DFT results

formula	space group	system	functional	result	measured
rock salt barium sulphide	No. 225	+2.4% biaxial strain in the (001) plane	DFT (PBEsol)	lowest zone-centre optic mode frequency (negative when imaginary) 117.0 cm⁻¹; lattice thermal conductivity at 300 K, averaged over x, y and z 4.433 W m⁻¹ K⁻¹; κ<sub>lat</sub> ⊥ c at 300 K 3.908 W m⁻¹ K⁻¹; lattice thermal conductivity κ<sub>L</sub> along c at 300 K 5.483 W m⁻¹ K⁻¹; direction-averaged lattice contribution to the thermal conductivity at 300 K with every element isotopically pure 4.450 W m⁻¹ K⁻¹	-
calcite calcium carbonate	No. 167	-	DFT (PBEsol)	lowest zone-centre optic mode frequency (negative when imaginary) 100.2 cm⁻¹; lattice thermal conductivity at 300 K, averaged over x, y and z 3.022 W m⁻¹ K⁻¹; κ<sub>lat</sub> ⊥ c at 300 K 3.058 W m⁻¹ K⁻¹; lattice thermal conductivity κ<sub>L</sub> along c at 300 K 2.951 W m⁻¹ K⁻¹; direction-averaged lattice contribution to the thermal conductivity at 300 K with every element isotopically pure 3.031 W m⁻¹ K⁻¹	thermal conductivity = 3.4 W/(m K) (calcite, 295 K), thermal conductivity = 4.51 W/(m K) (calcite, single crystal, in the basal plane, 273 K), thermal conductivity = 3.4 W/(m K) (calcite, single crystal, along c, 323 K)
CaSn2Sb2	P-3m1	-	PET-OMAD-S (machine-learned potential)	lowest zone-centre optic mode frequency (negative when imaginary) 50.26 cm⁻¹	-
Ti-Cu-Al compound TiCuAl<sub>4</sub>	No. 139	-	EAM (force field)	lowest zone-centre optic mode frequency (negative when imaginary) -115.9 cm⁻¹	-